SCAN predicts that V2WMo2 in R-3m has a calculated electronic band gap of 0.0 eV. r²SCAN predicts that Ca2YS3 in Immm has a second-order elastic constant C11 of 135 GPa, a second-order elastic constant C12 of 23.2 GPa, a second-order elastic constant C13 of 60.7 GPa, a second-order elastic constant C22 of 175 GPa, a second-order elastic constant C23 of 23.3 GPa and a second-order elastic constant C33 of 134 GPa. r2SCAN+rVV10 with HSE06 band edges predicts that C2/m TaSb2(001) on I-42d AgAlSe2(101) (remark: this method failed a lab check: a barrier's change between two metals on one substrate) has a Schottky barrier to the conduction band of 0.74 eV and a Schottky barrier to the valence band of 1.57 eV. r2SCAN with HSE06 band edges gives H in an interstitial position in Sr2NbN3 in C2/c a (+/−) transition level above the valence band of 2.26 eV and a (+/−) transition level below the conduction band of 1.10 eV. r2SCAN+rVV10 predicts that Rb2SnSb2Se6 in P-3 has a mean Bader basin volume V_Bader of Rb of 29.1 Å3, a mean Bader basin volume V_Bader of Sn of 17.0 Å3, a mean Bader basin volume V_Bader of Sb of 26.4 Å3 and a mean Bader basin volume V_Bader of Se of 36.9 Å3. r2SCAN+rVV10 gives Rb3As2 in C2/c an As 4s partial density of states at the Fermi level per eV per As atom of 0.005 and an As 4p partial density of states at the Fermi level per eV per As atom of 1.46. r²SCAN gives Ti3Ir2Ge3 in P-62m a density of states within about 0.4 eV of the Fermi energy of 0.578 states/eV per atom. r²SCAN gives K2Ga2Sn in I4/mmm a resistivity × MFP, worst axis of 91.1 ×10⁻¹⁶ Ω m².